First-principles data

Within DFT-r2SCAN, the La–Cu complex (La_{Al}–Cu_{i}) in alpha-alumina is found to have a metastable transition level above valence band (+1/0) of 6.32 eV.

The Hf–H complex (Hf_{Al}–H_{i}) in aluminum nitride (AlN) was studied in DFT-r2SCAN, where its metastable transition level above valence band (+2/+1) equals 2.68 eV and its metastable transition level above valence band (+1/0) equals 0.85 eV.